We ran r²SCAN+rVV10 shifted to the HSE06 gap on Al1 Br1 Hg1 Se1 (#156) and found that its refractive index extrapolated to infinite wavelength is 2.33, its electronic part of the relative permittivity (ε_el) is 5.41, its index of refraction at 589 nm is 2.52, its birefringence in the long-wavelength limit is 0.069, its birefringence Δn at 589 nm is 0.157 and its direct-transition absorption onset at α = 1 × 10⁴ cm⁻¹ is 2.75 eV.